Computed values

At the r²SCAN + SOC level, Y3In5S12 (P2_1/m) shows a VB spin splitting of 0.00 meV, a valence-band spin-splitting coefficient α of 0.00 eV Å, a conduction-electron spin splitting of 0.00 meV and a spin-splitting coefficient α for conduction electrons of 0.00 eV Å.
According to r²SCAN+rVV10, the (001) surface of CaCrO3 (Pnma) (5.2 Å film) (remark: not the ground state) has a highest spin magnetic moment among all atomic sites of 1.629 Bohr magnetons.
At the r²SCAN with HSE06 band edges level, the Zn vacancy in defect chalcopyrite ZnGa2S4 (remark: further charges may be stable) shows a number of unpaired electrons in the -2 charge state of 0.00.
According to r²SCAN+U, Ba3CoMn2O9 (C2/m) has an enthalpy of formation of -2.3 eV atom⁻¹.
According to HSE, a Cl substitutional on O (site 6 of 6) in Pb3Ti2SnO9 (Pmm2) (substituted fraction x = 1/18) has a calculated width of the largest electronic gap close to E_F of 2.008 eV and a calculated energy separation between the highest filled and lowest empty states of 0.000 eV.
According to r²SCAN, BaCu2Al5 (Immm) has an ε_1 at 633 nm of 3.8 and an imaginary part of the dielectric function at 633 nm of 36.
At the r²SCAN level, the 193Ir Mössbauer parameters of La5Ir2Au (I4/mcm) shows an isomer shift (IS) at the Ir site relative to Ir metal of 2.62 mm/s.
At the r²SCAN level, FePt2Cu (P4/mmm) shows a B_0 of 221 GPa.
At the r²SCAN+DMFT at 600 K with a fixed double counting level, CoTe (C2/m) (double counting: fixed, bands: r2scan, kelvin: 600) shows a magnetic-ion contribution to the states at the poorer edge of the DMFT gap (0 if there is no gap or a wide band sets it) of 0.00 %.
According to r²SCAN, CaMg9Au2 (I4_1/amd) has a bare intraband plasma frequency ħω_p of 3.79 eV, a minimum unscreened ħω_p over polarizations of 2.95 eV, a lowest volume plasmon energy E_p of 9.89 eV, a Q_LSP (−ε′/ε″) at 633 nm of 1.4, a solar absorptance of an opaque sample of 22 % and a daylight transmission at 10 nm thickness of 28 %.
According to r²SCAN+rVV10, GaSiAsS (P3m1) (at 600 K) has a median free path ℓ of the phonons that carry heat of 54 nm, a median group velocity of heat-carrying phonons of 2.6 km s⁻¹ and a median τ_ph (heat carriers) of 18 ps.
According to r²SCAN+rVV10, Rb2PtAs2S6 (P-3) has a ΔE_hull of 8 meV per atom, an energy of cohesion of 3.62 eV atom⁻¹, a density ρ of 4.32 g cm⁻³ and an energy of formation including the spin-orbit interaction of -0.684 eV atom⁻¹.